First-principles data

According to r2SCAN, intermetallic Ca2LaIr9 (R-3m, No. 166) has a bulk resistivity times mean free path along the axis where the product is largest of 21.1 ×10⁻¹⁶ Ω m².